Simulation summary

With r2SCAN+rVV10, we obtain for P63/mmc Nd(0001) on P-6m2 WN(0001) a work of separation of 4.82 J/m², a shortest distance across of 2.27 Å and a contact potential of -3.80 eV. With r2SCAN+rVV10, we obtain for C15 YNi₂(111) grown on trigonal CaMg₂As₂(0001) (remark: this method failed a lab check: work of separation) a work of separation of 2.03 J/m². With r2SCAN+rVV10, we obtain for β′-NbRu(101) grown on hexagonal NbB₂(101̄1) a work of separation of 4.14 J/m², a shortest distance across of 2.18 Å and a contact potential of 0.192 eV. Calculations on CsCl-type TbZn(100) grown on fcc Rh(100) with r2SCAN+rVV10 yield a work of separation of 4.59 J/m², a shortest distance across of 2.39 Å and a contact potential of -0.833 eV. With r2SCAN+rVV10, we obtain for cubic YNiBi(110) grown on TiO₂(110) (P4₂/mnm) a work of separation of 1.57 J/m², a shortest distance across of 2.11 Å and an interface dipole of -1.17 eV. Calculations on a film of In(101) on anti-anatase-type Mo₂N(001) with r2SCAN+rVV10 yield a work of separation of 2.04 J/m², a work of adhesion (at most twice the metal's surface energy) of 1.03 J/m², a contact angle of 0 degrees and a spacing of 2.10 Å. With r2SCAN+rVV10, we obtain for a film of Be(0001) on Zr-terminated 211 MAX-type Zr₂SnC(0001) (remark: this method failed its lab check) a work of separation of 4.00 J/m², a work of adhesion (at most twice the metal's surface energy) of 3.99 J/m² and a contact angle of 0 degrees. With r2SCAN+rVV10, we obtain for orthorhombic Y₄C₅(110) grown on tetragonal VNi₃(001) a work of separation of 3.26 J/m², a shortest distance across of 1.96 Å and a contact potential of -1.09 eV. Calculations on a film of Rh(111) on Ga₂O₃(010) (β-gallia type) with r2SCAN+rVV10 (remark: this method failed a lab check: a work of adhesion's change between two substrates) yield a work of separation of 2.08 J/m², a work of adhesion (at most twice the metal's surface energy) of 2.08 J/m² and a contact angle of 103 degrees. With r2SCAN+rVV10, we obtain for body-centered tetragonal In(110) grown on cubic FeRh(100) a work of separation of 3.41 J/m², a shortest distance across of 2.68 Å and a contact potential of -0.268 eV. With r2SCAN+rVV10, we obtain for orthorhombic CaTiO₃(010) grown on TiO₂(112) (I4₁/amd) a work of separation of 1.65 J/m², a shortest distance across of 1.86 Å and an interface dipole of -0.997 eV. With r2SCAN+rVV10, we obtain for Pnma P2O5(100) on F-43m BeS(110) a work of separation of 0.448 J/m², a shortest distance across of 1.75 Å and an interface dipole of -1.43 eV. With r2SCAN+rVV10, we obtain for R-3 CaPdF6(01-12) on Fd-3m Si(110) a work of separation of 3.96 J/m², a shortest distance across of 1.60 Å and an interface dipole of 1.64 eV. Calculations on rhombohedral Bi₂Se₃(0001) grown on wurtz-stannite Cu₂MgSiS₄(010) with r2SCAN+rVV10 yield a work of separation of 0.263 J/m², a shortest distance across of 3.35 Å and an interface dipole of 0.0615 eV. With r2SCAN+rVV10, we obtain for Pm-3n Nb3Te(100) on Pnma NdBO3(100) (remark: this method failed a lab check: work of separation) a work of separation of 1.40 J/m². Calculations on cubic NiAl(110) grown on orthorhombic CsCuO(100) with r2SCAN+rVV10 (remark: this method failed a lab check: work of separation) yield a work of separation of 0.96 J/m². With r2SCAN+rVV10, we obtain for Ni(111) on Li3PO4(110) (lithiophosphate structure) (remark: this method failed a lab check: a work of adhesion's change between two substrates) a work of separation of 0.600 J/m², a work of adhesion (at most twice the metal's surface energy) of 0.596 J/m² and a contact angle of 139 degrees. Calculations on cubic ZnSe(110) grown on monoclinic Bi₂In₄S₉(001) with r2SCAN+rVV10 yield a work of separation of 0.75 J/m², a shortest distance across of 2.32 Å and an interface dipole of 0.22 eV. With r2SCAN+rVV10, we obtain for hexagonal TaSi₂(0001) grown on rhombohedral InSe(0001) (remark: this method failed a lab check: work of separation) a work of separation of 0.616 J/m². Calculations on rutile IrO₂(110) grown on cubic CaS(100) with r2SCAN+rVV10 (remark: this method failed a lab check: work of separation) yield a work of separation of 1.28 J/m². With r2SCAN+rVV10, we obtain for trigonal Te(101̄0) grown on trigonal BaSb₂O₆(112̄0) a work of separation of 0.411 J/m², a shortest distance across of 3.13 Å and an interface dipole of -0.355 eV. Calculations on tetragonal AlInAs₂(100) [zincblende (110)] grown on cubic HfO₂(110) with r2SCAN+rVV10 yield a work of separation of 1.27 J/m², a shortest distance across of 1.71 Å and an interface dipole of 2.53 eV. With r2SCAN+rVV10, we obtain for trigonal CaIr₂P₂(101̄0) grown on tetragonal SnO₂(110) a work of separation of 1.77 J/m², a shortest distance across of 2.21 Å and an interface dipole of -2.43 eV. Calculations on cubic SrO(100) grown on cubic GaAs(100) with r2SCAN+rVV10 yield a work of separation of 0.828 J/m², a shortest distance across of 1.93 Å and an interface dipole of -2.83 eV.